Within PBE+D3, MnCuO2 (C2/m) is found to have a volume of the conventional unit cell (Z = 2) of 91.60 Å³ and a volume per atom of 11.45 Å³.
Within PBEsol, Cs4C29 (P2/m) is found to have a volume of the conventional unit cell of 911.5 Å³ and a number of atoms in the cell of 66.
orthorhombic CsSnBr3 (Pnma) was studied in r2SCAN, where its volume of the conventional unit cell equals 782.4 Å³, its number of atoms in the cell equals 20 and its volume per atom equals 39.12 Å³.
bismuth scandium oxide (R3c) was studied in PBE, where its volume of the conventional unit cell (hexagonal axes) equals 423.5 Å³ and its number of formula units Z equals 6.
BaCrRuH6 (Cc) was studied in r2SCAN, where its volume of the conventional unit cell (36 atoms) equals 410.8 Å³.
Within r2SCAN, K (Im-3m) is found to have a volume of the conventional unit cell of 153.0 Å³ and a number of atoms in the cell of 2.
PtSnTiS6 (R3) was studied in r2SCAN+D3(BJ), where its volume of the conventional unit cell (hexagonal axes) equals 561.1 Å³, its number of formula units Z equals 3 and its volume per atom equals 20.78 Å³.
La2SbSe (P4/mmm) was studied in optPBE-vdW, where its volume of the conventional unit cell equals 129.2 Å³ and its number of atoms in the cell equals 4.
antiperovskite CuCo3N was studied in HSE06, where its volume of the conventional unit cell (5 atoms) equals 52.87 Å³.
Within r2SCAN, Pt2NaH6 (P4/mmm) is found to have a volume of the conventional unit cell of 85.23 Å³, a number of formula units Z of 1 and a volume per atom of 9.470 Å³.
Within BLYP, AlCuLaSi2 (I4mm) is found to have a volume of the conventional unit cell (Z = 2) of 199.4 Å³.
Within r2SCAN, Ga2PdCa3 (Pnma) is found to have a volume of the conventional unit cell (24 atoms) of 624.2 Å³.